Task: estimate the r²SCAN+SOC result for holes in Sr2ZnZrS5 (Cmc21) (remark: The undoped crystal's own electrons and holes change the coefficient by 10 μV/K or more up to 10¹⁸ per cm³ at 900 K, and the second set's often at heavier doping and lower temperature too. Those values hang on the gap, and on giving electrons and holes the same relaxation time. r2SCAN usually makes a gap too narrow. HSE06 gives these bands a gap of 1.73 eV).
Answer: thermopower at 600 K for a doping level of 1e+18 cm⁻³ 640 μV/K, thermopower at 600 K for a doping level of 1e+19 cm⁻³ 442 μV/K, thermopower at 600 K for a doping level of 1e+20 cm⁻³ 254 μV/K and thermopower at 600 K for a doping level of 1e+21 cm⁻³ 97 μV/K

Q: What does r²SCAN+U give for Tl2VF6 (C2/m)?
A: The m_e* is 11.00 m_e.

Q: What does r²SCAN+rVV10 give for Rb2PbS2 (P21/c)?
A: The per-atom electron population of the occupied Rb(4p) states is 6.0, the occupied Rb 4p band center relative to the valence band maximum is -10.79 eV, the per-atom electron population of the occupied Pb(6s) states is 1.8, the occupied Pb 6s band center relative to the valence band maximum is -7.11 eV, the per-atom electron population of the occupied Pb(6p) states is 1.9 and the per-atom electron population of the occupied S(3p) states is 5.0.

Task: estimate the PET-MAD-S 1.6 (machine-learned potential) result for Sb substituting for Sn in K2SnHfSe4 (P2/m) (1 in 4).
Answer: energy of substitution 0.90 eV

Q: What does r²SCAN and r²SCAN+rVV10 give for BiAlTeCl4 (I-4)?
A: The largest component of the Pockels tensor is 4.60 pm/V, the largest EO figure of merit n³r is 36.3 pm/V and the highest n³r normalized by the relative permittivity in the field direction is 4.03 pm/V.

Q: What does r²SCAN+rVV10 and r²SCAN give for Cd8Te7Se (F-43m)?
A: The electron–LO-phonon coupling constant α_e is 0.306, the electron polaron binding energy is 6.5 meV, the e⁻ polaron eff. mass is 0.099 m_e, the hole Fröhlich coupling constant is 0.740, the h⁺ polaron binding energy is 16 meV and the polaron mass for holes is 0.72 m_e.

Q: What does HSE06 give for Li4MoBr6F (F-43m)?
A: The max abs(m) in Mo atomic spheres is 2.25 μB.

Q: What does r²SCAN give for HoWC2 (Pnma)?
A: The modulus of rigidity is 126 GPa, the modulus of elasticity is 318 GPa, the Poisson's ratio (μ) is 0.26, the volumetric mass density is 12.1 g/cm^3, the bulk modulus is 221 GPa and the universal anisotropy index A^U is 0.08.

Task: estimate the r²SCAN result for Hf2RuRh (Pmma).
Answer: per-atom electron population of the occupied Hf(5d) states 2.9, E_F-referenced center of mass of the occupied Hf 5d partial DOS -3.36 eV, per-atom electron population of the occupied Ru(4d) states 7.4, E_F-referenced center of mass of the occupied Ru 4d partial DOS -3.11 eV, per-atom electron population of the occupied Rh(4d) states 8.3 and E_F-referenced center of mass of the occupied Rh 4d partial DOS -3.56 eV

Q: What does HSE06+SOC give for MgS0.375Se0.25Te0.375/MgSe0.8125Te0.1875 on ZnTe(001)?
A: The conduction band offset (MgSe0.8125Te0.1875 relative to MgS0.375Se0.25Te0.375) is -0.143 eV, the valence band offset (MgS0.375Se0.25Te0.375 relative to MgSe0.8125Te0.1875) is 0.272 eV, the calculated E_g(MgS0.375Se0.25Te0.375) is 2.851 eV and the calculated E_g(MgSe0.8125Te0.1875) is 2.980 eV.

Task: estimate the PBEsol result for RbKPdC2 (P3m1).
Answer: formation energy per atom 0.06 eV per atom

Task: estimate the r²SCAN result for Cu4Zn5Al (C2/m).
Answer: per-atom electron population of the occupied Cu(3d) states 9.8, E_F-referenced center of mass of the occupied Cu 3d partial DOS -3.66 eV, per-atom electron population of the occupied Zn(3d) states 10, E_F-referenced center of mass of the occupied Zn 3d partial DOS -7.69 eV, per-atom electron population of the occupied Al(3p) states 3.1 and E_F-referenced center of mass of the occupied Al 3p partial DOS -3.99 eV

Q: What does r²SCAN give for Mg15ZnO16 (P4/mmm)?
A: The distance to the convex hull is 6 meV/atom, the E_coh per atom is 5.15 eV per atom and the volumetric mass density is 3.82 g/cm^3.

Task: estimate the r²SCAN+U result for CdCoMn2Ti2O8 (Imm2).
Answer: E(lowest collinear) − E(spin spiral) 1.7 meV per magnetic atom, spin-spiral twist rate q 414 ° per nm, spin-spiral wavelength λ 9 angstrom and angular deviation δθ from collinearity for the nearest twisted spin pair in the magnetic spiral 85 °

Task: estimate the PBE0 result for a Li–Zr defect pair (Li(i)–Zr(Si)) in α-quartz silica (remark: the host may rearrange around Zr_Si–Li_i(-1)).
Answer: (0/-) charge transition level above the VBM 6.71 eV

Task: estimate the r²SCAN result for La3Cu4Ga7 (C2/m).
Answer: ε″ (interband, 0.5 eV) 75, ε″ (interband, 0.75 eV) 49, ε″ (interband, 1 eV) 44, ε″ (interband, 1.25 eV) 38, ε″ (interband, 1.5 eV) 33 and ε″ (interband, 2 eV) 23